{"formula": "CsYCoF6", "sg": "P21/m", "xc": "PBE+U", "unit cell volume [Å³]": 303.3, "number of formula units Z": 2}
{"formula": "Y3Ir2Ga2Sb2", "sg": "C2/m", "xc": "SevenNet-0 (machine-learned potential)", "unit cell volume (18 atoms) [Å³]": 385.7}
{"formula": "Fe6NiRh4Ga", "sg": "Pmmm", "xc": "r2SCAN", "unit cell volume (12 atoms) [Å³]": 153.8}
{"formula": "hawleyite (CdS)", "xc": "r2SCAN", "unit cell volume [Å³]": 204.1, "number of atoms in the cell": 8}
{"formula": "ZnGeCS", "sg": "P3m1", "xc": "r2SCAN", "unit cell volume [Å³]": 60.68, "number of formula units Z": 1}
{"formula": "Nb3SnTe6", "sg": "P6_322", "xc": "MACE-MPA-0 (machine-learned potential)", "unit cell volume (20 atoms) [Å³]": 582.3}
{"formula": "layered LiCoO2", "xc": "PBEsol+U", "unit cell volume (hexagonal axes, Z = 3) [Å³]": 93.96, "volume per atom [Å³]": 7.830}
{"formula": "Hf4Al2CB", "sg": "P-3m1", "xc": "optB86b-vdW", "unit cell volume (8 atoms) [Å³]": 136.9}
{"formula": "BaZrO3", "sg": "I4/mcm", "xc": "HSE06", "unit cell volume (Z = 4) [Å³]": 294.6}
{"formula": "BaSrF2Cl2", "sg": "Imma", "xc": "PBE", "unit cell volume [Å³]": 534.8, "number of atoms in the cell": 24}
{"formula": "SrCaAg", "sg": "I4mm", "xc": "PBEsol", "unit cell volume [Å³]": 194.6, "number of formula units Z": 2}
{"formula": "K2InH5", "sg": "P4/mmm", "xc": "LDA", "unit cell volume [Å³]": 127.0, "number of atoms in the cell": 8}
{"formula": "Sr2MnCoO6", "sg": "P4/mmm", "xc": "LDA", "unit cell volume (10 atoms) [Å³]": 104.2, "volume per atom [Å³]": 10.42}
{"formula": "BaNiIn4", "sg": "Pmma", "xc": "r2SCAN", "unit cell volume (12 atoms) [Å³]": 306.7}
{"formula": "scheelite-type AgTcO4", "sg": "I4_1/a", "xc": "PBE", "unit cell volume (Z = 4) [Å³]": 350.8}
{"formula": "C3PO2", "sg": "P1", "xc": "r2SCAN+rVV10", "unit cell volume (Z = 2) [Å³]": 138.8, "volume per atom [Å³]": 11.57}
{"formula": "KLiHgS2", "sg": "I-4m2", "xc": "HSE06", "unit cell volume (Z = 2) [Å³]": 235.7}
{"formula": "ZnIn2S4", "sg": "P2_1/m", "xc": "r2SCAN", "unit cell volume (14 atoms) [Å³]": 328.6}
{"formula": "Ag3AsSe3", "sg": "R3c", "xc": "r2SCAN+D4", "unit cell volume (hexagonal axes) [Å³]": 974.0, "number of atoms in the cell": 42}
{"formula": "GeMoN2S", "sg": "P3m1", "xc": "r2SCAN", "unit cell volume [Å³]": 69.05, "number of formula units Z": 1}
{"formula": "SrC2N2S2", "sg": "C2/c", "xc": "PBEsol", "unit cell volume [Å³]": 518.1, "number of atoms in the cell": 28, "volume per atom [Å³]": 18.50}
{"formula": "SrAl2H2", "sg": "P-3m1", "xc": "r2SCAN+rVV10", "unit cell volume (Z = 1) [Å³]": 83.35}
{"formula": "Mo2VC2", "sg": "R-3m", "xc": "r2SCAN", "unit cell volume (hexagonal axes, 15 atoms) [Å³]": 165.4}
{"formula": "LiO3", "sg": "Imm2", "xc": "PBEsol", "unit cell volume (Z = 2) [Å³]": 74.98}